First-principles data

A15 vanadium-gallium (Pm-3n, cubic) | DFT (r2SCAN) | one-dimensional r.m.s. amplitude of vibration of vanadium atoms at 298 K: 0.072 angstrom | one-dimensional r.m.s. amplitude of vibration of gallium atoms at 298 K: 0.069 angstrom
Ca2Zn2Bi3 (C2/m), (001) surface, ending in Ca over Bi | r2SCAN+rVV10 | average surface stress (f_xx + f_yy)/2 (positive in tension): 1.0 N/m
Y8PtSe3S4 (R-3m) | DFT (r2SCAN) | E_f: -2.1 eV/atom
Sc2Zr3TaN6 (C2/m, monoclinic) | DFT (r2SCAN) | DOS at E_F: 0.26 per eV per atom
B-terminated HfB2 (0001)/Al3Sc (111) interface | r2SCAN+rVV10 | ideal work of separation (W_sep): 3.73 J/m² | work of adhesion (limited to the metal's work of cohesion): 3.00 J/m² | Young contact angle θ_Y: 0 degrees | separation between the metal and substrate slabs: 1.93 angstrom
Tb2Fe17N3 (R-3m, rhombohedral) | DFT (r2SCAN) | Drude plasma frequency: 1.98 eV | √⟨v_F²⟩: 2.09 ×10⁵ m/s | interconnect figure of merit ρλ: 30.2 ×10⁻¹⁶ Ω m² | plasma frequency along the direction where it is lowest: 1.87 eV | highest plasma frequency ω_p in any direction: 2.19 eV | ρλ product along the best axis: 27.2 ×10⁻¹⁶ Ω m²
Er3Ni2Ga4 (C2/m) | anisotropic Eliashberg theory in PBEsol | superconducting transition temperature from anisotropic Eliashberg theory: 2.5 K
amorphous Y0.7Si0.3O1.65 on monolayer MoS2 | dielectric-dependent PBE0 (remark: a learned potential made the glass; this method failed its lab check) | theoretical gate dielectric bandgap: 6.551 eV
CaYPdAu (Amm2, orthorhombic) | DFT (r2SCAN) | electric field gradient V_zz at Pd: 6.01 ×10²¹ V/m² | EFG asymmetry parameter η at the Pd site: 0.54 | unsigned quadrupole coupling constant (QCC) of Pd: 95.9 MHz | frequency of the uppermost Pd NQR line: 27.4 MHz
Fe13O14 (R-3, rhombohedral) | r2SCAN+U | log-log slope of magnetic moment versus volume: 0.10 | bulk modulus: 173 GPa
MgNiPt2 (P4/mmm, tetragonal) | DFT (r2SCAN) | unscreened free-electron (Drude) plasma energy: 3.01 eV | lowest bare plasma energy over all polarisations: 2.57 eV | lowest plasmon frequency: 17.02 eV | −ε′/ε″ (633 nm): 0.54 | solar absorptance of an opaque sample: 34 % | fraction of daylight transmitted by a 10-nm-thick film: 25 %
N2SeS2O2 (C2/c, monoclinic), at p = 1.5 GPa | rVV10 | wavenumber of the lowest-lying optical phonon at the Brillouin zone centre (negative if imaginary): 47.12 1/cm
Sc3In3AlGaN8 (P2/m, monoclinic) | MS-PBEl | theoretical bandgap energy: 1.6 eV
C40 VSi2 (P6422) | DFT (r2SCAN) | r2SCAN saturation magnetization μ_0M_s: 0.05 T
PbNi3(P2O7)2 (P2_1/c, monoclinic) | r2SCAN+U | shear elastic modulus: 56.8 GPa | Young's modulus E: 145 GPa | Poisson's ratio ν: 0.27 | mass density: 4.83 g/cc | bulk modulus: 105 GPa | A^U: 0.14
PdSiSe3 (C2/m), interstitial Ag | r2SCAN+rVV10, against HSE06's band edges | donor CTL below the CB minimum: 0.17 eV | acceptor ionization energy: 1.67 eV | deepest defect energy level (above the VBM or below the CBM, whichever is closer): 0.17 eV